At the r²SCAN level, Au4Ba2BiIn3 in P-4m2, #115 shows a formation enthalpy of -0.6 eV/atom.

At the r²SCAN level, HoPtSn in P-62m, #189 (remark: without LO-TO splitting) shows a highest optical phonon frequency at Γ of 176 cm^-1.

According to r2SCAN+rVV10 with HSE06 band edges, V_Ge in GeTe4Zr in Cmc2_1, #36 (in the growth that favours it most) has a defect formation energy at the valence band maximum (q = +2) of 1.30 eV, a defect formation energy at the valence band maximum (q = +1) of 1.48 eV, a defect formation energy at the valence band maximum (q = 0) of 1.19 eV, a defect formation energy at the valence band maximum (q = -1) of 1.69 eV and a defect formation energy at the valence band maximum (q = -2) of 2.27 eV.

According to r²SCAN, AcNO2Ti in P2_1, #4 has an average volume per atom of 13 A^3/atom.

According to HSE06, Li on Mg's site in YMgInS4 in Imma has a (+3/-1) transition level above the valence band of 0.58 eV and a (+3/-1) transition level below the conduction band of 1.14 eV.

According to HSE06, HgRb2Te2 in Ibam, #72 has a calculated bandgap energy of 2.1 eV.

At the AMSET without the carriers' screening of phonons (r2SCAN's bands fitted to HSE06's, with spin-orbit coupling) level, Zn2AuInTe4 in Pc (temperature: 300, bands: hse06, carriers: electrons, doping: 19) shows an AMSET-calculated electron mobility μ_e at 300 K of 1291 cm²/(V s), an AMSET electron mobility along the second-best axis at 300 K of 1225 cm²/(V s), a relative contribution of polar optical phonons to electron scattering in the pure crystal at 300 K of 97 %, an electron POP scattering rate at 300 K (undoped crystal) of 14.7 per ps, an AMSET carrier mobility at an n-type doping level of 10¹⁹ cm⁻³ and T = 300 K of 537 cm²/(V s) and an n-type electrical conductivity from AMSET at a carrier density of 10¹⁹ cm⁻³ and T = 300 K of 861 S/cm.

At the HSE06 level, Ba2US6 in P42/nmc shows a calculated minimum direct energy gap of 2.06 eV.

According to r²SCAN, O9Ru2Sr4 in P321, #150 has a hole mass parallel to the c-axis of 25 m₀.

At the LDA level, AgNa2O2Tl in I4/mmm, #139 (remark: without LO-TO splitting) shows a highest optical phonon frequency at Γ of 491 cm^-1.

At the r2SCAN+rVV10 shifted to the HSE06 gap level, C16H15N3O6 in P1, #1 shows a static refractive index n(0) of 1.95, a high-frequency dielectric constant ε_∞ of 3.78, an index of refraction at 589 nm of 2.14, a double refraction at long wavelengths of 0.666, a double refraction for 589 nm light of 0.971 and an Abbe number V_d of 3.4.

According to r2SCAN+SOC, CoFeHf2 in P4/mmm, #123 has an orbital moment per Fe atom (M ∥ c) of 0.019 Bohr magnetons, an orbital moment per Co atom (M ∥ c) of 0.059 Bohr magnetons, a μ_orb of Fe (spins ∥ a) of 0.019 Bohr magnetons and a μ_orb of Co (spins ∥ a) of 0.060 Bohr magnetons.

According to r²SCAN, Ge2Ni in Fm-3m, #225 has an average Bader volume of Ni of 12.7 Å^3 and an average Bader volume of Ge of 16.6 Å^3.

According to HSE06, V_Bi in BiBrO2Sr in Cmcm, #63 has a (+2/+1) double donor level above the valence band of 0.32 eV, a (+2/+1) double donor level below the conduction band of 3.94 eV, a (+1/0) donor level above the valence band of 1.14 eV, a (+1/0) donor level below the conduction band of 3.11 eV, a (-2/-3) triple acceptor level above the valence band of 1.82 eV and a (-2/-3) triple acceptor level below the conduction band of 2.44 eV.

At the r²SCAN level, B2Co2Tb in I4/mmm, #139 shows a mean imaginary dielectric constant ε₂ due to interband transitions at wavelengths of 800 to 2500 nm of 23.

At the r2SCAN+U+rVV10 shifted to the HSE06 gap level, Cl4I2Tl2W in C2/m, #12 shows a calculated absorption onset relative to the band gap of 1.85 eV, a direct optical absorption onset E_onset at 10 μm⁻¹ of 3.22 eV, a direct absorption coefficient at 589 nm of 0.90 per μm and a photovoltaic efficiency limit of a 0.5 μm film from direct optical transitions of 6.0 %.